Computed values

1. Rb2NaZnF6 [Fm-3m, no. 225]: r2SCAN free-carrier plasma frequency 0.71 eV, root-mean-square Fermi velocity 0.62 ×10⁵ m/s, interconnect figure of merit ρλ 72.6 ×10⁻¹⁶ Ω m², spin polarization of the current -100 %
2. Hf3Mn2Pt [P4/mmm]: r2SCAN free-carrier plasma frequency 3.50 eV, root-mean-square Fermi velocity 4.66 ×10⁵ m/s, interconnect figure of merit ρλ 22.9 ×10⁻¹⁶ Ω m², plasma frequency along the direction where it is lowest 3.29 eV, maximum plasma frequency 3.59 eV, product of bulk resistivity and mean free path (ρ0λ) along the optimal axis 22.4 ×10⁻¹⁶ Ω m²
3. YPd2In2 [P21/m, no. 11]: r2SCAN free-carrier plasma frequency 3.52 eV, root-mean-square Fermi velocity 5.30 ×10⁵ m/s, interconnect figure of merit ρλ 22.3 ×10⁻¹⁶ Ω m², plasma frequency along the direction where it is lowest 2.38 eV, maximum plasma frequency 4.11 eV, product of bulk resistivity and mean free path (ρ0λ) along the optimal axis 17.1 ×10⁻¹⁶ Ω m²
4. ZnIn4Ga5 [C2, no. 5]: r2SCAN free-carrier plasma frequency 6.77 eV, root-mean-square Fermi velocity 9.50 ×10⁵ m/s, interconnect figure of merit ρλ 11.0 ×10⁻¹⁶ Ω m², plasma frequency along the direction where it is lowest 6.24 eV, maximum plasma frequency 7.45 eV, product of bulk resistivity and mean free path (ρ0λ) along the optimal axis 9.58 ×10⁻¹⁶ Ω m²
5. Sc5Pt2Au2 [Cmce, no. 64]: r2SCAN free-carrier plasma frequency 2.46 eV, root-mean-square Fermi velocity 2.46 ×10⁵ m/s, interconnect figure of merit ρλ 21.7 ×10⁻¹⁶ Ω m², plasma frequency along the direction where it is lowest 2.13 eV, maximum plasma frequency 2.76 eV, product of bulk resistivity and mean free path (ρ0λ) along the optimal axis 18.5 ×10⁻¹⁶ Ω m²
6. Y5GeSe4 [I4/m, no. 87]: r2SCAN free-carrier plasma frequency 4.73 eV, root-mean-square Fermi velocity 7.40 ×10⁵ m/s, interconnect figure of merit ρλ 16.8 ×10⁻¹⁶ Ω m², plasma frequency along the direction where it is lowest 4.55 eV, maximum plasma frequency 5.08 eV, product of bulk resistivity and mean free path (ρ0λ) along the optimal axis 15.0 ×10⁻¹⁶ Ω m²
7. ordered ZrGe0.75Si0.25 [Pm, no. 6]: r2SCAN free-carrier plasma frequency 2.38 eV, root-mean-square Fermi velocity 4.78 ×10⁵ m/s, interconnect figure of merit ρλ 43.3 ×10⁻¹⁶ Ω m², plasma frequency along the direction where it is lowest 2.37 eV, maximum plasma frequency 2.39 eV, product of bulk resistivity and mean free path (ρ0λ) along the optimal axis 41.8 ×10⁻¹⁶ Ω m²
8. CaIn6Sn5 [Immm, no. 71]: r2SCAN free-carrier plasma frequency 5.80 eV, root-mean-square Fermi velocity 8.57 ×10⁵ m/s, interconnect figure of merit ρλ 13.5 ×10⁻¹⁶ Ω m², plasma frequency along the direction where it is lowest 5.34 eV, maximum plasma frequency 6.14 eV, product of bulk resistivity and mean free path (ρ0λ) along the optimal axis 12.3 ×10⁻¹⁶ Ω m²
9. Rb3Pt2O6 [R-3]: r2SCAN free-carrier plasma frequency 0.88 eV, root-mean-square Fermi velocity 1.76 ×10⁵ m/s, interconnect figure of merit ρλ 125 ×10⁻¹⁶ Ω m², plasma frequency along the direction where it is lowest 0.11 eV, maximum plasma frequency 1.51 eV, product of bulk resistivity and mean free path (ρ0λ) along the optimal axis 42.6 ×10⁻¹⁶ Ω m²
10. NpCoBeP2 [I-4m2]: r2SCAN free-carrier plasma frequency 3.26 eV, root-mean-square Fermi velocity 3.42 ×10⁵ m/s, interconnect figure of merit ρλ 17.5 ×10⁻¹⁶ Ω m², plasma frequency along the direction where it is lowest 3.18 eV, maximum plasma frequency 3.41 eV, product of bulk resistivity and mean free path (ρ0λ) along the optimal axis 17.4 ×10⁻¹⁶ Ω m²
11. Pd4Au3Bi2 [C2/m, no. 12]: r2SCAN free-carrier plasma frequency 5.28 eV, root-mean-square Fermi velocity 6.83 ×10⁵ m/s, interconnect figure of merit ρλ 13.4 ×10⁻¹⁶ Ω m², plasma frequency along the direction where it is lowest 4.07 eV, maximum plasma frequency 5.79 eV, product of bulk resistivity and mean free path (ρ0λ) along the optimal axis 11.3 ×10⁻¹⁶ Ω m²
12. Zr4Ni3Rh [Pmm2, no. 25]: r2SCAN free-carrier plasma frequency 3.36 eV, root-mean-square Fermi velocity 3.23 ×10⁵ m/s, interconnect figure of merit ρλ 15.7 ×10⁻¹⁶ Ω m², plasma frequency along the direction where it is lowest 3.04 eV, maximum plasma frequency 3.53 eV, product of bulk resistivity and mean free path (ρ0λ) along the optimal axis 13.8 ×10⁻¹⁶ Ω m²
13. ScFe4P2 [P42/mnm, no. 136]: r2SCAN free-carrier plasma frequency 2.97 eV, root-mean-square Fermi velocity 2.60 ×10⁵ m/s, interconnect figure of merit ρλ 16.7 ×10⁻¹⁶ Ω m², plasma frequency along the direction where it is lowest 2.61 eV, maximum plasma frequency 3.58 eV, product of bulk resistivity and mean free path (ρ0λ) along the optimal axis 13.1 ×10⁻¹⁶ Ω m²
14. Sn6As2Se3S [C2/m, no. 12]: r2SCAN+rVV10 free-carrier plasma frequency 3.99 eV, root-mean-square Fermi velocity 6.23 ×10⁵ m/s, interconnect figure of merit ρλ 21.1 ×10⁻¹⁶ Ω m², plasma frequency along the direction where it is lowest 3.41 eV, maximum plasma frequency 4.27 eV, product of bulk resistivity and mean free path (ρ0λ) along the optimal axis 19.0 ×10⁻¹⁶ Ω m²
15. Ta2MnFeIr2Zn2 [P-4m2, no. 115]: r2SCAN free-carrier plasma frequency 2.40 eV, root-mean-square Fermi velocity 2.56 ×10⁵ m/s, interconnect figure of merit ρλ 24.7 ×10⁻¹⁶ Ω m², plasma frequency along the direction where it is lowest 1.97 eV, maximum plasma frequency 3.08 eV, product of bulk resistivity and mean free path (ρ0λ) along the optimal axis 16.4 ×10⁻¹⁶ Ω m²
16. TiCo4Rh [F-43m, no. 216]: r2SCAN free-carrier plasma frequency 3.11 eV, root-mean-square Fermi velocity 2.45 ×10⁵ m/s, interconnect figure of merit ρλ 16.7 ×10⁻¹⁶ Ω m², spin polarization of the current 59 %